Simulation summary

melt-quenched amorphous Sn₀.₀₈Si₀.₂₉Sb₀.₀₉Te₀.₅₄
functional: r²SCAN with HSE06's shift
remark: a learned potential made the glass
refractive index at 1550 nm: 3.597

melt-quenched amorphous Ge₀.₄₁Sb₀.₀₇Se₀.₂₈S₀.₂₄
functional: r²SCAN with HSE06's shift
remark: a learned potential made the glass
refractive index at 1550 nm: 3.242

amorphous Ge28Sb16Te29Se27
functional: r²SCAN with HSE06's shift
remark: a learned potential made the glass
refractive index at 1550 nm: 3.974

melt-quenched amorphous Ge₀.₂₆As₀.₃Te₀.₄₄
functional: r²SCAN with HSE06's shift
remark: a learned potential made the glass
refractive index at 1550 nm: 4.289